Calculations on WAlS$_4$ [Cmmm, #65] (+3.6% [100]/[001] shear strain) with optPBE-vdW yield a wavenumber of the lowest-lying optical phonon at the Brillouin zone centre (negative if imaginary) of -142.5 1/cm.
Calculations on SbAsO$_4$ [I4$_1$/a, #88] with rev-vdW-DF2 yield a wavenumber of the lowest-lying optical phonon at the Brillouin zone centre (negative if imaginary) of -39.79 1/cm.
Calculations on K$_3$TaS$_4$ [P$\bar{4}$3m, #215] with r²SCAN yield a wavenumber of the lowest-lying optical phonon at the Brillouin zone centre (negative if imaginary) of 38.56 1/cm.
Calculations on CdTiTeO6 [P312] with PET-OMAD-S+D3(BJ) (machine-learned potential) yield a wavenumber of the lowest-lying optical phonon at the Brillouin zone centre (negative if imaginary) of 86.73 1/cm.
With r²SCAN, we obtain for Sc2ZnO4 [R3m] (at 4 GPa) a wavenumber of the lowest-lying optical phonon at the Brillouin zone centre (negative if imaginary) of 96.14 1/cm, a lattice thermal conductivity at 300 K, averaged over x, y and z of 8.662 W/(m K), a lattice thermal conductivity perpendicular to the c axis at 300 K of 9.734 W/(m K), a κ$_L$,c(300 K) of 6.518 W/(m K) and a lattice thermal conductivity (κ$_{xx}$ + κ$_{yy}$ + κ$_{zz}$)/3 at 300 K with one isotope per element of 8.759 W/(m K).
Calculations on Sc$_2$SiGeO$_7$ [Cm, #8] ((001) in-plane biaxial strain of -1.5%) with GGA-PBEsol yield a wavenumber of the lowest-lying optical phonon at the Brillouin zone centre (negative if imaginary) of 120.1 1/cm, an orientationally averaged electronic relative permittivity ε$_r$,∞ of 3.740 and a n$_{avg}$ (long-wavelength limit, mean over directions) of 1.934.
Calculations on LiAgGa$_2$Se$_4$ [I$\bar{4}$, #82] with HISS yield a wavenumber of the lowest-lying optical phonon at the Brillouin zone centre (negative if imaginary) of 51.49 1/cm.
Calculations on Cs3Ag3As2 [R-3m] with GGA-PBEsol yield a wavenumber of the lowest-lying optical phonon at the Brillouin zone centre (negative if imaginary) of 38.85 1/cm, an orientationally averaged electronic relative permittivity ε$_r$,∞ of 7.511 and a n$_{avg}$ (long-wavelength limit, mean over directions) of 2.741.
With PET-OMat-S (machine-learned potential), we obtain for BaTl$_2$S$_4$ [Cccm, #66] a wavenumber of the lowest-lying optical phonon at the Brillouin zone centre (negative if imaginary) of 30.63 1/cm.
Calculations on NaBC [P6$_3$/mmc, #194] ((0001) in-plane biaxial strain of +1.5%) with r²SCAN yield a wavenumber of the lowest-lying optical phonon at the Brillouin zone centre (negative if imaginary) of 160.4 1/cm, an orientationally averaged electronic relative permittivity ε$_r$,∞ of 7.915 and a n$_{avg}$ (long-wavelength limit, mean over directions) of 2.813.
Calculations on La$_2$Fe$_2$Al$_2$C [C2/m, #12] with HSE yield a wavenumber of the lowest-lying optical phonon at the Brillouin zone centre (negative if imaginary) of 110.9 1/cm.
With GGA-PBEsol, we obtain for magnetite (iron(II,III) oxide) [Fd$\bar{3}$m, #227] (external pressure of 10 GPa) (remark: doubtful: the run may have ended in a false, metastable or unconverged electronic or spin state) a wavenumber of the lowest-lying optical phonon at the Brillouin zone centre (negative if imaginary) of 169.8 1/cm.
Calculations on CoPt2Al4 [R-3m] with MACE-MPA-0 (machine-learned potential) yield a wavenumber of the lowest-lying optical phonon at the Brillouin zone centre (negative if imaginary) of 71.47 1/cm.
Calculations on BaMgC$_2$O$_6$ [R$\bar{3}$, #148] with r²SCAN yield a wavenumber of the lowest-lying optical phonon at the Brillouin zone centre (negative if imaginary) of 55.03 1/cm, an orientationally averaged electronic relative permittivity ε$_r$,∞ of 2.692, a n$_{avg}$ (long-wavelength limit, mean over directions) of 1.641 and an optical anisotropy Δn (n$_e$ − n$_o$) of -0.173. In the lab, BaMgC2O6 (norsethite, R32) shows a refractive index of 1.519 (at 589 nm, along c).
With r²SCAN, we obtain for PbSnSe$_2$ [Pmmn, #59] a wavenumber of the lowest-lying optical phonon at the Brillouin zone centre (negative if imaginary) of -56.56 1/cm.
Calculations on Au2Bi2O2SSe [P4mm] with rev-vdW-DF2 yield a wavenumber of the lowest-lying optical phonon at the Brillouin zone centre (negative if imaginary) of -111.0 1/cm.